{"compound": "yttrium aluminum silicide (YAlSi)", "space_group": "Cmcm", "method": "PBEsol, quasi-harmonic to first order, at constant pressure", "heat capacity at constant pressure at 300 K by PBEsol [J/(mol K)]": 69.6}
{"compound": "Ga3Si5P2", "space_group": "Pmma", "method": "PBEsol, quasi-harmonic to first order, at constant pressure, with the electrons' part, if any", "heat capacity at constant pressure at 300 K by PBEsol [J/(mol K)]": 214}
{"compound": "niobium zinc antimonide (NbZnSb)", "space_group": "P4/nmm", "method": "PBEsol, quasi-harmonic to first order, at constant pressure, with the electrons' part, if any", "heat capacity at constant pressure at 300 K by PBEsol [J/(mol K)]": 74.7}
{"compound": "actinium palladium phosphide (AcPd5P3)", "space_group": "Cmcm", "method": "PBEsol, quasi-harmonic to first order, at constant pressure, with the electrons' part, if any", "heat capacity at constant pressure at 300 K by PBEsol [J/(mol K)]": 217.8}
{"compound": "Th5SiSb3", "space_group": "P63/mcm", "method": "PBEsol, quasi-harmonic to first order, at constant pressure, with the electrons' part, if any", "heat capacity at constant pressure at 300 K by PBEsol [J/(mol K)]": 225.0}
{"compound": "NaSbTe2", "space_group": "R-3m", "method": "PBEsol, quasi-harmonic to first order, at constant pressure", "heat capacity at constant pressure at 300 K by PBEsol [J/(mol K)]": 100.8}
{"compound": "intermetallic BaAu4Sn12", "space_group": "Im-3", "method": "PBEsol, quasi-harmonic to first order, at constant pressure, with the electrons' part, if any", "heat capacity at constant pressure at 300 K by PBEsol [J/(mol K)]": 427}
{"compound": "ScSiB", "space_group": "P-6m2", "method": "PBEsol, quasi-harmonic to first order, at constant pressure", "heat capacity at constant pressure at 300 K by PBEsol [J/(mol K)]": 57.0}
{"compound": "zirconium ruthenium silicide (ZrRuSi3)", "space_group": "I4mm", "method": "PBEsol, quasi-harmonic to first order, at constant pressure, with the electrons' part, if any", "heat capacity at constant pressure at 300 K by PBEsol [J/(mol K)]": 113.0}
{"compound": "barium platinum antimonide (BaPt4Sb12)", "space_group": "Im-3", "method": "PBEsol, quasi-harmonic to first order, at constant pressure, with the electrons' part, if any", "heat capacity at constant pressure at 300 K by PBEsol [J/(mol K)]": 427}
{"compound": "LuCoC2", "space_group": "Amm2", "method": "PBEsol, quasi-harmonic to first order, at constant pressure, with the electrons' part, if any", "heat capacity at constant pressure at 300 K by PBEsol [J/(mol K)]": 75.2}
{"compound": "neodymium rhenium silicide (NdRe4Si2)", "space_group": "Cmmm", "method": "PBEsol, quasi-harmonic to first order, at constant pressure", "heat capacity at constant pressure at 300 K by PBEsol [J/(mol K)]": 163.8}